Formula, Symmetry, Case, Functional, Result, measured
CaPtSi3, I4mm, -, r²SCAN, ρ 6.04 g/cm³; decomposition energy (negative if stable) 13 meV per atom; atomisation energy per atom 5.03 eV atom⁻¹; DOS at the Fermi level 0.28 per eV per atom, -
CaAuPb, Pnma, -, r²SCAN, ρ 9.71 g/cm³; decomposition energy (negative if stable) -20 meV per atom; atomisation energy per atom 3.44 eV atom⁻¹; DOS at the Fermi level 0.32 per eV per atom, -
ScGa2, P6/mmm, -, PBE, ρ 5.71 g/cm³; decomposition energy (negative if stable) 19 meV per atom; atomisation energy per atom 3.67 eV atom⁻¹; DOS at the Fermi level 0.44 per eV per atom, -
Cs2YInH6, Fm-3m, -, r²SCAN, ρ 3.68 g/cm³; decomposition energy (negative if stable) 249 meV per atom; atomisation energy per atom 2.38 eV atom⁻¹, -
EuPtGa, Pnma, -, PBE, ρ 10.93 g/cm³; decomposition energy (negative if stable) -43 meV per atom; atomisation energy per atom 4.31 eV atom⁻¹; DOS at the Fermi level 1.09 per eV per atom, -
BaLu2HfO6, R3, -, r²SCAN, ρ 8.86 g/cm³; decomposition energy (negative if stable) 102 meV per atom; atomisation energy per atom 7.07 eV atom⁻¹, -
CoFeSeS3, Pm, -, r²SCAN, ρ 5.45 g/cm³; decomposition energy (negative if stable) 51 meV per atom; atomisation energy per atom 3.87 eV atom⁻¹; DOS at the Fermi level 0.19 per eV per atom, -
PaAuSi, P-6m2, -, r²SCAN, ρ 12.34 g/cm³; atomisation energy per atom 5.32 eV atom⁻¹; DOS at the Fermi level 0.156 per eV per atom, -
LiNiAsO4, Imma, -, r2SCAN+U, ρ 5.03 g/cm³, -
3R-Nb2CS2, -, -, r2SCAN+rVV10, ρ 5.45 g/cm³; decomposition energy (negative if stable) 36 meV per atom; atomisation energy per atom 6.51 eV atom⁻¹; DOS at the Fermi level 0.32 per eV per atom, -
Al3VO6, R-3, -, PBE, ρ 4.16 g/cm³; decomposition energy (negative if stable) 24 meV per atom; atomisation energy per atom 6.22 eV atom⁻¹, -
rock-salt NaF, Fm-3m, (001)-plane biaxial strain: +1%, PBEsol, ρ 2.738 g/cm³; mean nearest-neighbour (NN) spacing 2.313 Å; shortest F nearest-neighbour distance 2.313 Å; largest F–ligand distance in the first coordination shell 2.346 Å; lattice strain perpendicular to the (001) planes -0.416 %, "unstrained NaF (villiaumite, Fm-3m): density = 2.8 g/cm³"
ZnTe, F-43m, -, r2SCAN+rVV10, ρ 5.70 g/cm³; decomposition energy (negative if stable) -363 meV per atom; atomisation energy per atom 2.63 eV atom⁻¹, "density = 5.72 g/cm³ (zincblende, 300 K), cohesive energy = 2.36 eV per atom"
NaPd2O4, R-3m, -, r²SCAN, ρ 6.33 g/cm³; atomisation energy per atom 3.65 eV atom⁻¹; DOS at the Fermi level 0.48 per eV per atom, -
RhCu2, P-3m1, non-spin-polarized, r²SCAN, ρ 10.25 g/cm³; atomisation energy per atom 4.37 eV atom⁻¹; DOS at the Fermi level 0.677 per eV per atom, -
K4WZnP4, I222, -, PBE, ρ 3.09 g/cm³; decomposition energy (negative if stable) 25 meV per atom; atomisation energy per atom 3.12 eV atom⁻¹, -
YZrSe2, R-3m, -, PBEsol, ρ 6.59 g/cm³; DOS at the Fermi level 0.53 per eV per atom, -
TiCrGe, P-62m, no spin, r²SCAN, ρ 6.75 g/cm³; atomisation energy per atom 4.31 eV atom⁻¹; DOS at the Fermi level 1.297 per eV per atom, -
AgXeF9, I4/m, -, r2SCAN+D4, ρ 4.36 g/cm³; decomposition energy (negative if stable) -25 meV per atom, -
KEuGeS4, P21, -, r2SCAN+rVV10, ρ 3.64 g/cm³; decomposition energy (negative if stable) 18 meV per atom; atomisation energy per atom 4.13 eV atom⁻¹; DOS at the Fermi level 0.34 per eV per atom, "KEuGeS4 (monoclinic): density = 3.671 g/cm³ (167 K, calculated from X-ray cell)"
Rb2AlNbO5, P-6m2, -, r²SCAN, ρ 4.30 g/cm³; decomposition energy (negative if stable) 45 meV per atom; atomisation energy per atom 5.57 eV atom⁻¹, -
Li2CrSb, I4/mmm, -, PBE, ρ 4.37 g/cm³; atomisation energy per atom 2.59 eV atom⁻¹; DOS at the Fermi level 0.20 per eV per atom, -
Na2MgSiS4, I-42m, -, r²SCAN, ρ 2.33 g/cm³; decomposition energy (negative if stable) 41 meV per atom; atomisation energy per atom 3.82 eV atom⁻¹, -
ScZrH3, P4/nmm, -, r²SCAN, ρ 4.31 g/cm³; decomposition energy (negative if stable) 47 meV per atom; atomisation energy per atom 3.95 eV atom⁻¹; DOS at the Fermi level 0.46 per eV per atom, -
Zn2GeSiAs4, I-4, -, r2SCAN+rVV10, ρ 5.07 g/cm³; decomposition energy (negative if stable) 0 meV per atom; atomisation energy per atom 3.30 eV atom⁻¹, -
cubic perovskite BaUO3, -, -, r²SCAN, ρ 7.95 g/cm³; decomposition energy (negative if stable) 50 meV per atom; atomisation energy per atom 6.57 eV atom⁻¹, density = 8.25 g/cm³ (cubic perovskite)
ScOsGaAl, P4/nmm, -, r²SCAN, ρ 9.02 g/cm³; atomisation energy per atom 5.14 eV atom⁻¹; DOS at the Fermi level 0.30 per eV per atom, -
TiCl, C2/m, -, r2SCAN+U+rVV10, ρ 3.46 g/cm³; decomposition energy (negative if stable) 254 meV per atom; DOS at the Fermi level 0.01 per eV per atom, -
Li2TiN2, Pmma, -, r²SCAN, ρ 2.81 g/cm³; atomisation energy per atom 4.73 eV atom⁻¹, -
KTaO3, Pm-3m, -, r²SCAN, ρ 7.01 g/cm³; decomposition energy (negative if stable) -86 meV per atom; atomisation energy per atom 6.39 eV atom⁻¹, density = 6.97 g/cm³ (perovskite)
NaBa2Cd2Bi4, Cmce, -, r²SCAN, ρ 7.58 g/cm³; decomposition energy (negative if stable) 39 meV per atom; atomisation energy per atom 2.45 eV atom⁻¹; DOS at the Fermi level 0.64 per eV per atom, -
CdAs2, I4122, -, r²SCAN, ρ 5.71 g/cm³; decomposition energy (negative if stable) -31 meV per atom; atomisation energy per atom 2.42 eV atom⁻¹, density = 5.88 g/cm³ (tetragonal)